First-principles data

CaScMg6 in P4/mmm, tetragonal
functional: r²SCAN
remark: metallic, and in good metals electrons carry most of the heat
Pugh's ratio B/G: 1.92
longitudinal elastic wave velocity (vl): 5.71 km s⁻¹
speed of sound (transverse waves): 3.17 km s⁻¹
vm: 3.53 km s⁻¹
Debye temp.: 360 K
κ_min: 0.79 W/m-K

Zr2PdMn3Al2 in P3m1, trigonal, -1.6% biaxial strain in the (10-10) plane
functional: HSE
calculated electronic band gap: 0.00 eV

La6Ag2In in Immm
functional: r²SCAN
resistivity × MFP, worst axis: 33.1 ×10⁻¹⁶ Ω m²

Cd2TeS in P-4m2, tetragonal
functional: r²SCAN
powder SHG coefficient: 25.5 pm/V
maximum SHG coefficient d for parallel pump and harmonic polarizations: 34.9 pm/V
Miller's delta: 0.140 pm/V

Cs2Tl2Sb in C2/c, monoclinic
functional: r2SCAN+rVV10
density of states at the Fermi level: 0.067 per eV per atom

Sc2ZrGa in P4/mmm, tetragonal
functional: r²SCAN
resistivity × MFP, worst axis: 15.4 ×10⁻¹⁶ Ω m²
spin polarization of the current: 9 %

YTa2Ga2 in I4/mmm, tetragonal
functional: r²SCAN
electric field gradient (EFG) Vzz at gallium nuclei: -1.98 ×10²¹ V/m²
electric field gradient asymmetry η at the gallium nucleus: 0.00
abs(CQ) for Ga: 8.18 MHz
position of the highest-frequency peak in the gallium NQR spectrum: 4.09 MHz

Sc2TiAuN in P4/mmm, tetragonal
functional: r²SCAN
electric field gradient (EFG) Vzz at scandium nuclei: -5.89 ×10²¹ V/m²
electric field gradient asymmetry η at the scandium nucleus: 0.39
abs(CQ) for Sc: 31.3 MHz
position of the highest-frequency peak in the scandium NQR spectrum: 6.60 MHz
electric field gradient (EFG) Vzz at titanium nuclei: -10.1 ×10²¹ V/m²
electric field gradient asymmetry η at the titanium nucleus: 0.00